DFT results

formula; space group; case; theory; remark; result; lab value
tetragonal TmCrO4; #98; -; r2SCAN+U shifted to the HSE06 gap; -; "refractive index extrapolated to infinite wavelength 2.18; high-frequency relative permittivity 4.75; index of refraction at 589 nm 2.56; static electronic birefringence 0.177; birefringence at 589 nm 0.121; energy at which direct absorption first reaches 1 per micrometre 2.33 eV"; -
tetragonal Ti2NbRh3; #123; -; r2SCAN; -; "imaginary dielectric function ε2 (interband only) at 0.5 eV 80; imaginary dielectric function ε2 (interband only) at 0.75 eV 65; imaginary dielectric function ε2 (interband only) at 1 eV 42; imaginary dielectric function ε2 (interband only) at 1.25 eV 37; imaginary dielectric function ε2 (interband only) at 1.5 eV 29; imaginary dielectric function ε2 (interband only) at 2 eV 25"; -
orthorhombic In2O3; #60; +3.6% shear strain between [001] and [010]; PBEsol; -; electron band mass 0.14 mₑ; unstrained In2O3 (Ia-3): electron mass 0.3 m_e (density-of-states)
monoclinic Sr2CoWO6; #14; (001) surface, outermost layer a half layer of Sr, subsurface O; r2SCAN+U; -; "energy of the lowest unoccupied surface state below the CBM 0.15 eV; average surface stress (fxx + fyy)/2 (positive in tension) 1.2 N/m"; -
tetragonal BaHfPt; #129; -; r2SCAN; -; "imaginary dielectric function ε2 (interband only) at 3 eV 12; imaginary dielectric function ε2 (interband only) at 5 eV 7.9"; -
monoclinic CrH2Cl6; #15; -; r2SCAN+U+rVV10; -; "energy above the convex hull 101 meV per atom; ρ 2.34 g/cc"; -
wurtzite CdS; P63mc; Y on Cd's site; DD-RSH-CAM; further charges may be stable; "transition level ε(1+/0) measured from the VBM 2.79 eV; transition level ε(1+/0) measured down from the CBM 0.03 eV"; -
orthorhombic SrBiGaO4; #63; conduction electrons; HSE06 + SOC; -; "peak τ-scaled power factor σS²/τ at 300 K 3.5 ×10¹⁰ W/(m K² s); peak τ-scaled power factor σS²/τ at 600 K 9.8 ×10¹⁰ W/(m K² s); peak τ-scaled power factor σS²/τ at 900 K 19 ×10¹⁰ W/(m K² s)"; -
MgFePt2; P4/mmm; -; r2SCAN; -; atomic volume 14.8 Å^3/atom; -
orthorhombic Nb3B4; #71; -; r2SCAN; -; "R(450 nm) 49 %; R(550 nm) 50 %; R(633 nm) 51 %; R(650 nm) 52 %"; -
monoclinic CuIn; #12; -; r2SCAN; -; "unit cell dimension a 12.72 Å; lattice parameter b 4.437 Å; cell length c 7.385 Å"; -
glassy 65.8SnO2·20.8In2O3·13.4Al2O3; -; -; r2SCAN+rVV10; a learned potential made the glass; "dielectric constant (electronic part) 4.09; total static dielectric constant 14.4"; -
orthorhombic Sr2ScAlO5; #36; at 300 K; r2SCAN; -; "median vg of heat-carrying phonons along the direction of lowest κ 2.8 km/s; median relaxation time τ of the heat carriers in the most thermally resistive direction 13 ps"; -
trigonal ordered Mg0.2Zn0.8O; #156; small hole polaron; r2SCAN; no self-trapped carrier was found; polaron self-trapping energy 0.00 eV; -
triclinic C13H9I4N; #2; -; r2SCAN+rVV10; -; "average Bader volume of C 10.5 Å3; average Bader volume of H 6.2 Å3; average Bader volume of N 11.1 Å3; average Bader volume of I 47.2 Å3"; -
tetragonal ordered In0.75Al0.25Sb; #121; carbon substituting for antimony; HSE06; -; "transition level ε(0/1-) measured from the VBM 0.02 eV; transition level ε(0/1-) measured down from the CBM 0.81 eV"; -